First-principles data

According to r2SCAN meta-GGA, WRuZn (P4/nmm) has a total DOS at the Fermi energy calculated with SOC of 0.25 per eV per atom and an atomization energy per atom with SOC of 5.13 eV/atom.
At the r2SCAN meta-GGA level, TiFe2Ir (P4/mmm) shows a total DOS at the Fermi energy calculated with SOC of 0.42 per eV per atom and an atomization energy per atom with SOC of 5.43 eV/atom.